DFT-r2SCAN gives a random alloy of CdSiAs0.75P1.25 [I-42d] a formation energy of -0.3 eV/atom.
DFT-r2SCAN predicts that orthorhombic KCa2IO6 [Pmn2_1] has a formation energy of -1.9 eV/atom.